Simulation summary

1. AlGa$_3$N$_2$As$_2$ in #8: SevenNet-0 (machine-learned potential) conventional cell volume 280.8 Å³, number of formula units Z 2
2. Hf$_2$Si$_3$Bi$_2$ in #25: r2SCAN+rVV10 unit cell volume (14 atoms) 289.5 Å³
3. Co2PtSi6 in P-3m1: DFT-PBEsol conventional cell volume 122.0 Å³, number of atoms in the cell 9, volume per atom 13.56 Å³
4. Ti$_3$Zr$_3$C$_4$ in #5: PET-OMAD-S (machine-learned potential) volume of the conventional unit cell 268.7 Å³, number of atoms in the cell 20, volume per atom 13.43 Å³
5. Ru$_4$ZrSi$_3$ in #123: DFT-r2SCAN unit cell volume 108.1 Å³, number of atoms in the cell 8
6. TaWB4 in P63mc: DFT-r2SCAN unit cell volume 112.9 Å³, number of atoms in the cell 12, volume per atom 9.410 Å³
7. Al$_2$TaTi in #65: DFT-r2SCAN cell volume V 130.2 Å³, number of atoms in the cell 8, volume per atom 16.28 Å³
8. Ga$_2$AuPdCa in #129: DFT-PBEsol volume of the conventional unit cell 190.1 Å³, number of atoms in the cell 10
9. ZnTe in P63/mmc: DFT-r2SCAN unit-cell volume 94.76 Å³, number of atoms in the cell 4
10. Cu$_3$PSe$_4$ in #121: DFT-PBEsol cell volume 321.6 Å³, number of atoms in the cell 16, volume per atom 20.10 Å³
11. rock-salt SrSe in Fm-3m: PBEsol+D3 unit cell volume 234.1 Å³, number of formula units Z 4
12. Cd$_2$SrBa$_2$ in #164: vdW-DF3-opt2 unit cell volume (Z = 1) 203.1 Å³
13. Pd in Fm-3m: WC volume of the conventional unit cell 58.72 Å³, number of atoms in the cell 4, volume per atom 14.68 Å³
14. SnSiO4 in Pmn21: rigid-ion Morse (force field) volume of the conventional unit cell (12 atoms) 121.5 Å³
15. Ag$_3$CuSc$_4$O$_8$ in #44: SevenNet-0 (machine-learned potential) volume of the unit cell 445.9 Å³, number of atoms in the cell 32
16. hcp Ni in #194: DFT-PBEsol cell volume 20.80 Å³, number of atoms in the cell 2
17. Sb$_2$Te$_3$ in #12: PBE+D3(BJ) cell volume V (20 atoms) 616.9 Å³
18. InF$_3$ in #167: MS2 unit cell volume (hexagonal axes) 363.1 Å³, number of atoms in the cell 24
19. CdLiPO$_4$ in #82: DFT-PBE cell volume V 192.8 Å³, number of atoms in the cell 14
20. RhTa in #11: DFT-r2SCAN cell volume V 63.22 Å³, number of formula units Z 2
21. BiPbNaSe$_3$ in #6: r2SCAN+rVV10 volume of the conventional unit cell 327.7 Å³, number of atoms in the cell 12
22. sapphire (Al$_2$O$_3$): DFT-r2SCAN cell volume V (hexagonal axes, Z = 6) 255.0 Å³
23. AlZnAuSc in #216: DFT-PBEsol volume of the unit cell 265.0 Å³, number of atoms in the cell 16
24. Sn$_2$GaPd$_3$Sr$_3$ in #38: DFT-PBEsol cell volume V (Z = 2) 413.7 Å³
25. Mg$_2$Si$_2$As$_3$P in #5: DFT-HSE06 unit-cell volume 363.5 Å³, number of formula units Z 2, volume per atom 22.72 Å³
26. Ge$_3$SiO$_8$ in #47: DFT-r2SCAN volume of the conventional unit cell 107.4 Å³, number of atoms in the cell 12
27. Ge$_7$Si in #8: MACE-MPA-0 (machine-learned potential) volume of the conventional unit cell 369.5 Å³, number of atoms in the cell 16
28. Mo$_4$Se$_5$Te$_3$ in #6: PBE+D3(BJ) unit cell volume 258.1 Å³, number of atoms in the cell 12
29. cubic BN: DFT-PBEsol cell volume 46.96 Å³, number of atoms in the cell 8, volume per atom 5.870 Å³
30. MgSr$_5$Se$_4$S$_2$ in #12: PET-MAD-S 1.6 (machine-learned potential) unit cell volume (24 atoms) 673.6 Å³
31. Ag$_2$Mg$_2$Sr$_3$As$_4$ in #164: BEEF-vdW unit cell volume (Z = 1) 286.6 Å³
32. vacancy-ordered double perovskite PbCs$_2$Cl$_6$: DFT-PBE unit cell volume (36 atoms) 1275 Å³